Calculated properties

[r²SCAN+rVV10] tetragonal BeMn₂As₂ (#137): unit cell volume (Z = 2) = 176.6 Å³
[rVV10] Li2CuSb (F-43m): cell volume = 262.4 Å³, number of atoms in the cell = 16
[r2SCAN] Hg2Zn5S7 (I-4m2): cell volume V = 595.0 Å³, number of atoms in the cell = 28
[PBE] hexagonal Sc₇LuTe (#174): unit cell volume (Z = 1) = 223.7 Å³
[MS-PBEl] hexagonal tungsten disilicide: unit cell volume = 120.4 Å³, number of formula units Z = 3, volume per atom = 13.37 Å³
[HSE06] trigonal IrRuSrSe₆ (#149): unit-cell volume = 203.1 Å³, number of formula units Z = 1
[optB86b-vdW] rhombohedral Bi₂LaTe₄I (#160): cell volume (hexagonal axes, Z = 3) = 891.6 Å³
[r²SCAN+rVV10] Sc2BC2 (I4/mmm): volume of the unit cell (10 atoms) = 117.7 Å³
[r²SCAN+rVV10] orthorhombic CSe (#62): conventional cell volume = 212.5 Å³, number of atoms in the cell = 8
[r2SCAN] orthorhombic strontium metaborate (SrB₂O₄) (#60): unit-cell volume (28 atoms) = 344.1 Å³, volume per atom = 12.29 Å³
[r2SCAN] hexagonal Bi₂RuZr₆ (#189): unit cell volume = 203.2 Å³, number of formula units Z = 1
[HSE06+D3] defect chalcopyrite zinc indium telluride: cell volume = 446.5 Å³, number of formula units Z = 2